DFT results

According to PBE-D3(BJ), BPO4 (ATS topology) at T = 345 K and p = 8 bar has an energy relative to quartz of 2.84 kJ/mol per T.